{"compound": "orthorhombic BeHgSe2", "space_group": "Pna21, #33", "system": "interstitial beryllium, growth conditions giving the lowest defect formation energy", "method": "r2SCAN with HSE06 band edges", "defect formation energy ΔHD,q (q = +2, EF = EV) [eV]": 0.07, "defect formation energy ΔHD,q (q = 0, EF = EV) [eV]": 3.06}
{"compound": "tetragonal In3AgP2Te2", "space_group": "P-4m2, #115", "system": "tellurium-on-phosphorus antisite, growth conditions giving the lowest defect formation energy", "method": "r2SCAN+rVV10 with HSE06 band edges", "defect formation energy ΔHD,q (q = +1, EF = EV) [eV]": -0.06, "defect formation energy ΔHD,q (q = 0, EF = EV) [eV]": 0.66}
{"compound": "monoclinic AlGaTe3", "space_group": "Cc, #9", "system": "magnesium dopant on a gallium site, growth conditions giving the lowest defect formation energy", "method": "r2SCAN+rVV10 with HSE06 band edges", "defect formation energy ΔHD,q (q = 0, EF = EV) [eV]": 1.01, "defect formation energy ΔHD,q (q = -1, EF = EV) [eV]": 1.06}
{"compound": "monoclinic Bi2O2Se", "space_group": "C2/c, #15", "system": "hydrogen interstitial, growth conditions giving the lowest defect formation energy", "method": "r2SCAN+rVV10 with HSE06 band edges", "defect formation energy ΔHD,q (q = +1, EF = EV) [eV]": -0.53, "defect formation energy ΔHD,q (q = 0, EF = EV) [eV]": 1.08, "defect formation energy ΔHD,q (q = -1, EF = EV) [eV]": 2.94}
{"compound": "trigonal GaInAg2O4", "space_group": "P-3m1, #164", "system": "silver-on-indium antisite, in equilibrium with the competing phases the host would decompose into", "method": "r2SCAN with HSE06 band edges", "defect formation energy ΔHD,q (q = 0, EF = EV) [eV]": 1.05, "defect formation energy ΔHD,q (q = -1, EF = EV) [eV]": 2.58, "defect formation energy ΔHD,q (q = -2, EF = EV) [eV]": 4.94}
{"compound": "Bi7Nb3O18", "space_group": "P1", "system": "interstitial H, in the growth that favours it most", "method": "r2SCAN with HSE06 band edges", "defect formation energy ΔHD,q (q = +1, EF = EV) [eV]": -1.40, "defect formation energy ΔHD,q (q = -1, EF = EV) [eV]": 4.10}
{"compound": "rhombohedral BaTiO3", "space_group": "R3m", "system": "interstitial Ni, in the growth that favours it most", "method": "r2SCAN with HSE06 band edges", "remark": "further charges may be stable", "defect formation energy ΔHD,q (q = 0, EF = EV) [eV]": 4.83}
{"compound": "rhombohedral CuSbS3", "space_group": "R-3, #148", "system": "interstitial copper, growth conditions giving the lowest defect formation energy", "method": "r2SCAN+rVV10 with HSE06 band edges", "remark": "further charges may be stable", "defect formation energy ΔHD,q (q = +1, EF = EV) [eV]": -0.39, "defect formation energy ΔHD,q (q = -1, EF = EV) [eV]": 1.25}
{"compound": "tetragonal ZnCdMg2O4", "space_group": "I-42m, #121", "system": "lithium dopant on a zinc site, growth conditions giving the lowest defect formation energy", "method": "r2SCAN with HSE06 band edges", "remark": "further charges may be stable", "defect formation energy ΔHD,q (q = +1, EF = EV) [eV]": 1.86, "defect formation energy ΔHD,q (q = 0, EF = EV) [eV]": 1.69, "defect formation energy ΔHD,q (q = -1, EF = EV) [eV]": 2.82}
{"compound": "orthorhombic perovskite InPrO3", "system": "indium-on-praseodymium antisite, growth conditions giving the lowest defect formation energy", "method": "r2SCAN with HSE06 band edges", "remark": "further charges may be stable", "defect formation energy ΔHD,q (q = -1, EF = EV) [eV]": 4.63, "defect formation energy ΔHD,q (q = -2, EF = EV) [eV]": 8.17}
{"compound": "CdI2-type NiO2", "system": "interstitial nickel, in equilibrium with the competing phases the host would decompose into", "method": "r2SCAN+rVV10 with HSE06 band edges", "defect formation energy ΔHD,q (q = +3, EF = EV) [eV]": -2.69, "defect formation energy ΔHD,q (q = +2, EF = EV) [eV]": -2.54, "defect formation energy ΔHD,q (q = +1, EF = EV) [eV]": -0.06}
{"compound": "trigonal Mg2CaAs2", "space_group": "P-3m1, #164", "system": "oxygen dopant on an arsenic site, growth conditions giving the lowest defect formation energy", "method": "r2SCAN with HSE06 band edges", "defect formation energy ΔHD,q (q = +1, EF = EV) [eV]": 0.74, "defect formation energy ΔHD,q (q = 0, EF = EV) [eV]": 2.18, "defect formation energy ΔHD,q (q = -1, EF = EV) [eV]": 4.08}
{"compound": "orthorhombic Na2UO9P2", "space_group": "Pna21, #33", "system": "sodium vacancy, 4a site at x = 0.03, y = 0.02, z = 0, growth conditions giving the lowest defect formation energy", "method": "r2SCAN with HSE06 band edges", "remark": "further charges may be stable", "defect formation energy ΔHD,q (q = 0, EF = EV) [eV]": 1.25, "defect formation energy ΔHD,q (q = -1, EF = EV) [eV]": 2.79}
{"compound": "rhombohedral BiBaO3", "space_group": "R-3, #148", "system": "nitrogen dopant on an oxygen site, growth conditions giving the lowest defect formation energy", "method": "r2SCAN with HSE06 band edges", "remark": "further charges may be stable", "defect formation energy ΔHD,q (q = +1, EF = EV) [eV]": 3.43}
{"compound": "monoclinic V3LaO9", "space_group": "P21/m, #11", "system": "interstitial lanthanum, growth conditions giving the lowest defect formation energy", "method": "r2SCAN with HSE06 band edges", "remark": "further charges may be stable", "defect formation energy ΔHD,q (q = +3, EF = EV) [eV]": -3.88, "defect formation energy ΔHD,q (q = +2, EF = EV) [eV]": -1.19, "defect formation energy ΔHD,q (q = 0, EF = EV) [eV]": 4.84}
{"compound": "orthorhombic Mg3SeS2", "space_group": "Immm, #71", "system": "nitrogen dopant on a sulfur site, growth conditions giving the lowest defect formation energy", "method": "r2SCAN with HSE06 band edges", "remark": "further charges may be stable", "defect formation energy ΔHD,q (q = +1, EF = EV) [eV]": 2.38, "defect formation energy ΔHD,q (q = 0, EF = EV) [eV]": 2.36, "defect formation energy ΔHD,q (q = -1, EF = EV) [eV]": 2.76}
{"compound": "CuPdSbS3", "space_group": "P212121", "system": "Pd on Sb's site, in the growth that favours it most", "method": "r2SCAN with HSE06 band edges", "remark": "further charges may be stable", "defect formation energy ΔHD,q (q = +1, EF = EV) [eV]": 1.72, "defect formation energy ΔHD,q (q = -1, EF = EV) [eV]": 1.71, "defect formation energy ΔHD,q (q = -2, EF = EV) [eV]": 3.26, "defect formation energy ΔHD,q (q = -3, EF = EV) [eV]": 4.93}
{"compound": "Rb3GePSe7", "space_group": "P-1", "system": "Sb on Se's site, site 2i at 0.04 0.93 0.69, in the growth that favours it most", "method": "r2SCAN+rVV10 with HSE06 band edges", "defect formation energy ΔHD,q (q = +3, EF = EV) [eV]": 0.93, "defect formation energy ΔHD,q (q = +2, EF = EV) [eV]": 1.01, "defect formation energy ΔHD,q (q = +1, EF = EV) [eV]": 0.89, "defect formation energy ΔHD,q (q = 0, EF = EV) [eV]": 1.65, "defect formation energy ΔHD,q (q = -1, EF = EV) [eV]": 3.10}
{"compound": "tetragonal Be2TeS", "space_group": "I-42d, #122", "system": "aluminum dopant on a beryllium site, growth conditions giving the lowest defect formation energy", "method": "r2SCAN with HSE06 band edges", "defect formation energy ΔHD,q (q = +1, EF = EV) [eV]": -0.98, "defect formation energy ΔHD,q (q = 0, EF = EV) [eV]": 1.86, "defect formation energy ΔHD,q (q = -1, EF = EV) [eV]": 4.78}
{"compound": "orthorhombic AlGa2N3", "space_group": "Imm2, #44", "system": "magnesium dopant on a gallium site, growth conditions giving the lowest defect formation energy", "method": "r2SCAN with HSE06 band edges", "remark": "further charges may be stable", "defect formation energy ΔHD,q (q = 0, EF = EV) [eV]": 2.13, "defect formation energy ΔHD,q (q = -1, EF = EV) [eV]": 2.73}
{"compound": "BaZn3V2O8(OH)2", "space_group": "R-3m", "system": "N on O's site, site 6c at 0 0 0.21, in the growth that favours it most", "method": "r2SCAN with HSE06 band edges", "remark": "By its imaginary polar vibration the perfect crystal would distort at 0 K, and these numbers are for the undistorted form", "defect formation energy ΔHD,q (q = 0, EF = EV) [eV]": 3.48, "defect formation energy ΔHD,q (q = -1, EF = EV) [eV]": 5.18}
{"compound": "orthorhombic Ga5As3Se3", "space_group": "Pmm2, #25", "system": "interstitial selenium, growth conditions giving the lowest defect formation energy", "method": "r2SCAN+rVV10 with HSE06 band edges", "remark": "further charges may be stable", "defect formation energy ΔHD,q (q = 0, EF = EV) [eV]": 1.86, "defect formation energy ΔHD,q (q = -1, EF = EV) [eV]": 4.04, "defect formation energy ΔHD,q (q = -2, EF = EV) [eV]": 5.11}
{"compound": "α-V2O5", "space_group": "Pmmn, #59", "system": "oxygen vacancy, 4e position (0.25, 0.1, 0.49), grown under conditions most conducive to this defect", "method": "r2SCAN+rVV10 with HSE06 band edges", "remark": "further charges may be stable", "defect formation energy ΔHD,q (q = +2, EF = EV) [eV]": -3.96, "defect formation energy ΔHD,q (q = +1, EF = EV) [eV]": -1.49}
{"compound": "tetragonal ZrO2", "system": "nickel interstitial, growth conditions giving the lowest defect formation energy", "method": "r2SCAN with HSE06 band edges", "remark": "further charges may be stable", "defect formation energy ΔHD,q (q = +4, EF = EV) [eV]": -6.87, "defect formation energy ΔHD,q (q = +3, EF = EV) [eV]": -5.17, "defect formation energy ΔHD,q (q = +2, EF = EV) [eV]": -3.50, "defect formation energy ΔHD,q (q = +1, EF = EV) [eV]": -0.04, "defect formation energy ΔHD,q (q = 0, EF = EV) [eV]": 4.27}
{"compound": "cubic Mg2Si", "system": "silicon vacancy, growth conditions giving the lowest defect formation energy", "method": "r2SCAN with HSE06 band edges", "remark": "further charges may be stable", "defect formation energy ΔHD,q (q = +2, EF = EV) [eV]": 1.05, "defect formation energy ΔHD,q (q = +1, EF = EV) [eV]": 1.58, "defect formation energy ΔHD,q (q = 0, EF = EV) [eV]": 2.13}
{"compound": "alpha-GeTe", "space_group": "R3m, #160", "system": "silicon interstitial, growth conditions giving the lowest defect formation energy", "method": "r2SCAN+rVV10 with HSE06 band edges", "remark": "further charges may be stable", "defect formation energy ΔHD,q (q = +4, EF = EV) [eV]": 2.14, "defect formation energy ΔHD,q (q = +3, EF = EV) [eV]": 2.36, "defect formation energy ΔHD,q (q = +2, EF = EV) [eV]": 2.34, "defect formation energy ΔHD,q (q = +1, EF = EV) [eV]": 2.41, "defect formation energy ΔHD,q (q = 0, EF = EV) [eV]": 2.92}
{"compound": "Y4GeTe4", "space_group": "C2/m", "system": "Zr on Y's site, site 4i at 0.41 0 0.09, in the growth that favours it most", "method": "r2SCAN+rVV10 with HSE06 band edges", "defect formation energy ΔHD,q (q = +1, EF = EV) [eV]": 0.55, "defect formation energy ΔHD,q (q = 0, EF = EV) [eV]": 0.72}
{"compound": "Al5Y3O12 garnet", "system": "oxygen vacancy, growth conditions giving the lowest defect formation energy", "method": "r2SCAN with HSE06 band edges", "remark": "further charges may be stable", "defect formation energy ΔHD,q (q = +2, EF = EV) [eV]": -6.13, "defect formation energy ΔHD,q (q = +1, EF = EV) [eV]": -2.58, "defect formation energy ΔHD,q (q = 0, EF = EV) [eV]": 1.42}
{"compound": "hexagonal CuCaP", "space_group": "P63/mmc, #194", "system": "lithium dopant on a calcium site, growth conditions giving the lowest defect formation energy", "method": "r2SCAN with HSE06 band edges", "defect formation energy ΔHD,q (q = 0, EF = EV) [eV]": -0.06, "defect formation energy ΔHD,q (q = -1, EF = EV) [eV]": -0.05}
{"compound": "tetragonal In2Ba3O6", "space_group": "I4/mmm, #139", "system": "indium-on-barium antisite, 2a site at x = 0, y = 0, z = 0, growth conditions giving the lowest defect formation energy", "method": "r2SCAN with HSE06 band edges", "defect formation energy ΔHD,q (q = +1, EF = EV) [eV]": -0.74, "defect formation energy ΔHD,q (q = 0, EF = EV) [eV]": 1.34}
{"compound": "monoclinic In3AsSe3", "space_group": "Cm, #8", "system": "phosphorus dopant on a selenium site, 2a site at x = 0.68, y = 0, z = 0.53, growth conditions giving the lowest defect formation energy", "method": "r2SCAN+rVV10 with HSE06 band edges", "remark": "further charges may be stable", "defect formation energy ΔHD,q (q = +1, EF = EV) [eV]": 0.88, "defect formation energy ΔHD,q (q = 0, EF = EV) [eV]": 0.87, "defect formation energy ΔHD,q (q = -1, EF = EV) [eV]": 1.34}
{"compound": "tetragonal Sc2TeO6", "space_group": "P42/mnm, #136", "system": "zirconium dopant on a scandium site, growth conditions giving the lowest defect formation energy", "method": "r2SCAN with HSE06 band edges", "remark": "further charges may be stable", "defect formation energy ΔHD,q (q = +1, EF = EV) [eV]": -1.88}